Task: estimate the r2SCAN+rVV10 result for BiGa2As (No. 122).
Answer: shear modulus 35 GPa and Young's modulus 87 GPa

Task: estimate the DFT (r2SCAN) result for Be2ZnCl6 (No. 15).
Answer: distance to the next valence band 0.00 eV

Q: What does DD-RSH-CAM give for Ti2Ca3O7 (No. 36)?
A: The calculated excess of the least direct gap over the band gap by DD-RSH-CAM is 0.06 eV.

Q: What does r2SCAN+U give for KCo(HCO2)3 (No. 182)?
A: The largest spin moment within a sphere is 2.65 μB, the mean spin splitting in the top 1 eV of filled states is 0.010 eV, the mean spin splitting in the bottom 1 eV of empty states is 0.003 eV and the best other order less best altermagnet is 1.7 meV per magnetic atom.